Simulation summary

PtZr2Se6 in P-31m
functional: r2SCAN+rVV10
total magnetic moment per formula unit: 0.00 μB

O<sub>6</sub>RuSr<sub>2</sub>Zr in P4/mmm
functional: r²SCAN
remark: another spin order may be lower
total magnetic moment per formula unit: 2.10 μB

Li<sub>2</sub>O<sub>2</sub> in P-62m
functional: r²SCAN
total magnetic moment per formula unit: 0.00 μB

CoF<sub>4</sub>Sn in C2/c
functional: r2SCAN+U+rVV10
total magnetic moment per formula unit: 0.00 μB